Simulation summary

Within PET-OMat-S (machine-learned potential), Ta₂Nb₂VN₅ (P6̄m2) is found to have a bulk modulus of 324 GPa.
Within SevenNet-l3i5 (machine-learned potential), Mn₃Fe₂Ni (I4/mmm) is found to have a bulk modulus of 106 GPa.
NbNi (P4/nmm) was studied in HSE06, where its bulk modulus equals 210 GPa.
GaBiTe₂ (R3̄m) was studied in PBEsol, where its bulk modulus equals 39 GPa.
Within r2SCAN, TiSiN₂O (Cc) is found to have a bulk modulus of 112 GPa.
Within r2SCAN, Hf₃Co₈Ga (R3m) is found to have a bulk modulus of 178 GPa.
Within r2SCAN, Ta5Sn2Si (I4/mcm) is found to have a bulk modulus of 192 GPa.
KNa4Ag3F12 (Im-3) was studied in r2SCAN, where its bulk modulus equals 44 GPa.
Within HSE06, YScAl2O6 (Pmn21) is found to have a bulk modulus of 219 GPa.
Within r2SCAN, LaAgZn (C2/m) is found to have a bulk modulus of 58 GPa.
Within SevenNet-0 (machine-learned potential), Ca₂GdIr (Cmcm) is found to have a bulk modulus of 26 GPa.
Within PET-OMat-S (machine-learned potential), ZrSnSe₂S₂ (P4̄) (2 + 2 superlattice) is found to have a bulk modulus of 9 GPa.
ScCo2Si (Fm-3m) was studied in r2SCAN, where its bulk modulus equals 163 GPa.
Mg₂HgZnSeTe₃ (Amm2) was studied in PET-OMat-S (machine-learned potential), where its bulk modulus equals 38 GPa.
SrCa₅Se₆ (C2/m) was studied in PET-OMat-S (machine-learned potential), where its bulk modulus equals 48 GPa.
Ti₃Zn₄Ga₂ (C2/m) was studied in r2SCAN, where its bulk modulus equals 122 GPa.